DFT results

orthorhombic RhPS (space group Pbca, no. 61) was studied in r2SCAN+rVV10, where its cell volume (24 atoms) equals 365.5 Å³.

Within r2SCAN, cubic MgMnNi6 (space group Fm-3m, no. 225) is found to have a unit cell volume of 363.5 Å³ and a number of formula units Z of 4.

Within r2SCAN, triclinic Ta3Pt4C (space group P-1, no. 2) is found to have a conventional cell volume of 952.3 Å³ and a number of formula units Z of 8.

Within PBEsol, ScAu (space group Pm-3m) is found to have a volume of the unit cell (2 atoms) of 37.69 Å³ and a volume per atom of 18.84 Å³.

orthorhombic Ca2Zn3O5 (space group Immm, no. 71) was studied in PBEsol, where its volume of the unit cell equals 235.2 Å³ and its number of formula units Z equals 2.

stumpflite (PtSb) was studied in AM05, where its volume of the unit cell (4 atoms) equals 83.52 Å³ and its volume per atom equals 20.88 Å³.

monoclinic YAgSTe (space group C2/m, no. 12) was studied in MACE-MPA-0 (machine-learned potential), where its unit cell volume equals 419.0 Å³, its number of formula units Z equals 4 and its volume per atom equals 26.19 Å³.

Within r2SCAN, monoclinic La2Y3Ru2 (space group C2/m, no. 12) is found to have a cell volume (14 atoms) of 393.0 Å³ and a volume per atom of 28.07 Å³.

body-centered cubic Na was studied in r2SCAN, where its volume of the unit cell equals 77.06 Å³, its number of atoms in the cell equals 2 and its volume per atom equals 38.53 Å³.

Within LDA, monoclinic NaScZn4P4 (space group P2/m, no. 10) is found to have a unit-cell volume (Z = 1) of 168.1 Å³.

Fe4Co3Pt (space group Im-3m) was studied in r2SCAN, where its volume of the unit cell equals 195.8 Å³, its number of atoms in the cell equals 16 and its volume per atom equals 12.24 Å³.

Within rev-vdW-DF2, orthorhombic YGe3 (space group Cmcm, no. 63) is found to have a cell volume of 340.2 Å³ and a number of formula units Z of 4.

Within optB86b-vdW, cinnabar (HgS) (space group P3221) is found to have a volume of the conventional unit cell of 144.1 Å³ and a number of atoms in the cell of 6.

monoclinic Cu2(CH4N2S)(CN)2 (space group P2_1, no. 4) was studied in r2SCAN, where its cell volume V (28 atoms) equals 338.5 Å³ and its volume per atom equals 12.09 Å³.

Within r2SCAN, tetragonal SbSI (space group I4_1md, no. 109) is found to have a unit-cell volume (Z = 8) of 870.2 Å³.

Within HSE12s, tetragonal TiFePt2 (space group I4/mmm, no. 139) (remark: doubtful) is found to have a conventional cell volume of 117.6 Å³, a number of atoms in the cell of 8 and a volume per atom of 14.70 Å³.

Within BEEF-vdW, hexagonal TiSeTe (space group P6_3mc, no. 186) is found to have a cell volume V (Z = 2) of 162.3 Å³.

Within LDA, tetragonal Sr2MnReSb4 (space group I-4m2, no. 119) is found to have a volume of the unit cell of 398.6 Å³ and a number of formula units Z of 2.

Th4N2Bi2SO (space group C222) was studied in SevenNet-l3i5 (machine-learned potential), where its unit cell volume equals 466.3 Å³ and its number of formula units Z equals 2.

Sc3C (space group R-3m) was studied in r2SCAN, where its unit cell volume (hexagonal axes) equals 239.9 Å³ and its number of atoms in the cell equals 12.

Within r2SCAN, orthorhombic AgBiSbAs5P8 (space group Pnma, no. 62) is found to have a unit cell volume (64 atoms) of 1561 Å³.

Within r2SCAN+rVV10, monoclinic ZrSnW2N6 (space group C2/c, no. 15) is found to have a volume of the conventional unit cell of 586.4 Å³ and a number of atoms in the cell of 40.

Within r2SCAN, hexagonal Th2Cu3Ag (space group P6/mmm, no. 191) is found to have a unit cell volume (12 atoms) of 242.6 Å³.

K3RbBeP2 (space group R3m) was studied in PBEsol, where its unit-cell volume (hexagonal axes) equals 675.7 Å³ and its number of formula units Z equals 3.

orthorhombic K2PdF3Cl (space group Amm2, no. 38) was studied in SCAN, where its unit cell volume equals 271.2 Å³, its number of atoms in the cell equals 14 and its volume per atom equals 19.37 Å³.

monoclinic RbGeBr3 (space group Pc, no. 7) was studied in r2SCAN+rVV10, where its cell volume (Z = 4) equals 679.0 Å³ and its volume per atom equals 33.95 Å³.

Within PBEsol, CaMgLaWO6 (space group Cm) is found to have a unit cell volume (20 atoms) of 265.1 Å³ and a volume per atom of 13.26 Å³.

Within r2SCAN, hexagonal BaNiCu (space group P-6m2, no. 187) is found to have a cell volume of 69.02 Å³ and a number of atoms in the cell of 3.

Within revTPSS, rhombohedral ZrAl3 (space group R-3m, no. 166) is found to have a unit cell volume (hexagonal axes, 12 atoms) of 203.4 Å³.

monoclinic CsRb3Pb4Br12 (space group Pm, no. 6) was studied in r2SCAN, where its unit cell volume equals 733.3 Å³ and its number of atoms in the cell equals 20.

monoclinic BaHg12Cd11O24 (space group C2/m, no. 12) was studied in r2SCAN, where its unit cell volume equals 1597 Å³ and its number of formula units Z equals 2.

rhombohedral Cd2SSe (space group R-3m, no. 166) was studied in PET-MAD-S 1.6 (machine-learned potential), where its unit cell volume (hexagonal axes) equals 258.3 Å³ and its number of atoms in the cell equals 12.